DFT results

At the r2SCAN meta-GGA level, AgRhS2 [P21/m] shows a principal component of the electric field gradient at the silver site of -20.5 ×10²¹ V/m², an Ag quadrupolar asymmetry parameter η_Q of 0.02, a principal component of the electric field gradient at the rhodium site of 4.98 ×10²¹ V/m² and a Rh quadrupolar asymmetry parameter η_Q of 0.02. According to r2SCAN meta-GGA, Pt2SbY5 [I4/mcm] has a shortest Y–Pt distance of 2.94 angstrom and a shortest Y–Sb distance of 3.30 angstrom. According to r2SCAN meta-GGA, AlNSc2Ti [P4/mmm] has a mean interband ε″ (800–2500 nm) of 14. According to r2SCAN meta-GGA, the (110) surface of V3Cr5 [P4/mmm] (10.1 Å film) has a specific surface energy of 3.32 J/m². At the r2SCAN+rVV10 with HSE06 band edges level, a film of cubic YN(100) on hexagonal CdS(10-10), coincidence cell 2 shows a VBO (YN relative to CdS) of 0.686 eV and a CBO (YN relative to CdS) of -0.440 eV. At the r2SCAN meta-GGA level, Ba2Se3(010) [Cmc21] (film thickness 13.2 Å) shows a valence band maximum below the vacuum level of 4.44 eV. At the r2SCAN+rVV10 level, a cubic SiC2N4(110)/cubic La2O3(110) junction shows a shortest film–substrate distance of 1.58 angstrom. According to HSE06 with spin–orbit coupling, free carriers (electrons) in Bi2Ge2Se5 [P-3m1] has a thermopower at 600 K for a doping level of 1e+18 cm⁻³ of -239 μV/K, a thermopower at 600 K for a doping level of 1e+19 cm⁻³ of -248 μV/K and a thermopower at 600 K for a doping level of 1e+20 cm⁻³ of -115 μV/K.